DFT results

As2Cs5Ni (Cmcm)
functional: r²SCAN+rVV10
E_f: -0.4 eV/atom

hexagonal Pd2Ge (P-62m)
functional: PET-OMat-S (machine-learned potential)
E_f: -0.5 eV/atom

Ba6PtP (C2/m)
functional: r²SCAN+rVV10
E_f: -0.6 eV/atom

Mn2CuSi (F-43m)
functional: PBEsol
remark: doubtful
E_f: -0.1 eV/atom